C2H10N2O5 (P21212, #18), under 2 GPa pressure
functional: r2SCAN+D3(BJ)
calculated direct gap Eg,dir: 3.723 eV

Ca2Ir2Zn intermetallic (Immm, #71)
functional: DFT (r2SCAN)
magnitude of ms(Ir) with SOC: 0.16 Bohr magnetons

BaCa7Pb16 intermetallic (Pm, #6)
functional: hybrid DFT (HSE06)
remark: doubtful: the cell and its end members may not have kept one structure
enthalpy of mixing ΔH_mix from the Pnma end members BaPb2 and CaPb2: 11.93 meV atom⁻¹

gallium selenide GaSe (P63/mmc, #194)
functional: DFT (r2SCAN)
ρ_calc: 5.001 g/cm³
average nearest-neighbour interatomic distance: 2.663 Å
cell length a: 4.613 Å
c-axis length: 5.359 Å
shortest interatomic distance involving Ga: 2.663 Å
expt.: GaSe (phase not stated): density = 5.03 g/cm³ (298 K)

Ti2VGa intermetallic (P4/mmm, #123)
functional: PBEsol+DMFT at 600 K with a fixed double counting, paramagnetic
calculated paramagnetic-phase band gap from dynamical mean-field theory: 0.0 eV
mass enhancement m*/m from DFT+DMFT: 1.67
DMFT electronic specific heat coefficient per formula unit: 38.4 mJ/(mol K²)
largest single-axis instantaneous local moment from dynamical mean-field theory: 2.09 Bohr magnetons
maximum persistent local moment μ_loc (one Cartesian component, paramagnetic DMFT): 1.02 Bohr magnetons

Nb4FeNi (P4/mcc)
functional: DFT (r2SCAN)
G: 60.1 GPa
Young modulus: 163 GPa
Poisson's ratio: 0.36
ρ_calc: 8.55 g/cm³
bulk modulus B: 189 GPa
A^U: 0.30

C6H4Br2S3 (P21/c)
functional: r2SCAN+rVV10
effective electron mass at 14° to the c direction: 3.0 m₀
electron effective mass along b: 4.4 m₀
electron effective mass m* along a direction tilted 14° from the reciprocal axis a*: 6.8 m₀

Sr3Ni4Ir2 intermetallic (C2/m, #12)
functional: DFT (r2SCAN)
slope of ln(magnetic moment) vs. ln(volume): 5.40
bulk modulus B: 70.7 GPa